{"formula": "BeSi3As2", "sg": "Cmc21", "case": "H interstitial", "xc": "the study of a defect in HSE06 (with r²SCAN's lattice and size correction)", "defect's donor level by HSE06, below the conduction-band bottom [eV]": 0.83, "defect's acceptor level by HSE06, above the valence-band top [eV]": 0.47, "defect's deepest level by HSE06, from the nearer band edge [eV]": 0.47, "formation energy of interstitial H⁺ at the valence-band top, from H2 gas, by HSE06 [eV]": 1.55}
{"formula": "CdMg2Zn2S2Te3", "sg": "Cm", "xc": "SOGGA", "mean electron mass [m_e]": 0.14}